Crystal	Symmetry	Method	Calculated smallest direct gap including spin–orbit coupling (SOC) [eV]
C16H12I2	R-3m, rhombohedral	r2SCAN+rVV10	3.28